Computed values

formula & symmetry & functional & result \\
\hline
Er$_{5}$O$_{12}$V$_{2}$ & P$\bar{1}$, No. 2 & r2SCAN+U & cell volume V 233.7 Å³; number of atoms in the cell 19; volume per atom 12.30 Å³ \\
CaO$_{2}$Sr & P4/mmm, No. 123 & r2SCAN & unit cell volume 62.35 Å³; number of formula units Z 1 \\
BiGa$_{2}$S$_{4}$ & P4/nnc, No. 126 & r2SCAN & cell volume V 700.3 Å³; number of atoms in the cell 28; volume per atom 25.01 Å³ \\
CuIn$_{8}$Ir$_{3}$ & Pm$\bar{3}$m, No. 221 & HSE06 & unit cell volume 255.7 Å³; number of atoms in the cell 12 \\
RhO(OH) & Pmn21 & r2SCAN+rVV10 & cell volume V 65.28 Å³; number of formula units Z 2 \\
GeN$_{2}$Zn & R$\bar{3}$m, No. 166 & PBE & unit cell volume (hexagonal axes, Z = 3) 118.4 Å³ \\
MgZn2O3 & P-3m1 & r2SCAN & unit cell volume (Z = 2) 115.3 Å³ \\
AsCrP & C2/m, No. 12 & r2SCAN & volume of the unit cell 174.6 Å³; number of formula units Z 4 \\
NaSnSi & P4/nmm & PET-MAD-S 1.6 (machine-learned potential) & unit cell volume (Z = 2) 156.6 Å³ \\
Mg2ZnTe3 & Cc & PBEsol & volume of the conventional unit cell 755.5 Å³; number of formula units Z 4; volume per atom 31.48 Å³ \\
AlFe$_{2}$Mn & I4/mmm, No. 139 & r2SCAN & unit cell volume 101.1 Å³; number of atoms in the cell 8 \\
Cu$_{3}$Zn & P6$_{3}$/mmc, No. 194 & LDA & unit cell volume (Z = 2) 91.13 Å³ \\
GeO$_{6}$WZn & P$\bar{3}$1c, No. 163 & SevenNet-0 (machine-learned potential) & unit cell volume (18 atoms) 190.1 Å³ \\
Ni4SiP6S & R3 & r2SCAN & volume of the conventional unit cell (hexagonal axes, Z = 3) 487.8 Å³ \\
Zn4Cr3Mo(P2O7)4 & P1 & r2SCAN+U & cell volume V (44 atoms) 495.9 Å³ \\
zinc-blende CHf & F$\bar{4}$3m, No. 216 & PET-MAD-S 1.6+D3(BJ) (machine-learned potential) & unit cell volume 125.7 Å³; number of atoms in the cell 8; volume per atom 15.71 Å³ \\
Sc$_{3}$Zr & P4/mmm, No. 123 & r2SCAN & cell volume (4 atoms) 97.59 Å³; volume per atom 24.40 Å³ \\
BiFeO$_{6}$Pb$_{2}$ & Fm$\bar{3}$m, No. 225 & PET-OMat-S (machine-learned potential) & unit-cell volume 563.2 Å³; number of atoms in the cell 40 \\
Hf$_{2}$N$_{3}$Zr$_{2}$ & C2/m, No. 12 & r2SCAN & unit cell volume 189.4 Å³; number of formula units Z 2 \\
AlAs$_{2}$GaIn$_{2}$Sb$_{2}$ & Pmm2, No. 25 & LDA & cell volume V 222.1 Å³; number of formula units Z 1 \\
BiClHg$_{3}$I$_{2}$ & Pm, No. 6 & PBEsol & cell volume 254.3 Å³; number of formula units Z 1; volume per atom 36.33 Å³ \\
Ca$_{2}$Mn$_{2}$NiSb$_{4}$ & P4mm, No. 99 & PBE & cell volume (9 atoms) 209.5 Å³ \\
Cl$_{2}$DyS$_{2}$Tb & Pmm2, No. 25 & r2SCAN+rVV10 & conventional cell volume 158.8 Å³; number of formula units Z 1 \\
SiGe3 & P-4m2 & PBEsol & conventional cell volume (4 atoms) 88.74 Å³ \\
Cu$_{3}$LaO$_{12}$V$_{4}$ & Im$\bar{3}$, No. 204 & r2SCAN & cell volume 396.8 Å³; number of formula units Z 2; volume per atom 9.920 Å³ \\
NbS$_{3}$SeW & P3m1, No. 156 & PBE+D3(BJ) & volume of the unit cell 111.9 Å³; number of atoms in the cell 6 \\
CdIn2SiO6 & P-6m2 & r2SCAN & unit cell volume (Z = 1) 127.5 Å³ \\
Ga$_{2}$P$_{2}$Sr & P6$_{3}$/mmc, No. 194 & r2SCAN & cell volume V (Z = 2) 223.6 Å³ \\
RuP4 & C2221 & r2SCAN+rVV10 & unit cell volume 308.7 Å³; number of atoms in the cell 20 \\
Be3 Dy1 Pt2 & P6/mmm, hexagonal & r2SCAN & conventional cell volume (Z = 1) 84.96 Å³; volume per atom 14.16 Å³ \\
La$_{3}$Ni & Pnma, No. 62 & r2SCAN & cell volume V (Z = 4) 488.0 Å³ \\
Bi$_{2}$PbTe$_{4}$ & R$\bar{3}$m, No. 166 & HSE06+D3 & unit cell volume (hexagonal axes, 21 atoms) 682.9 Å³ \\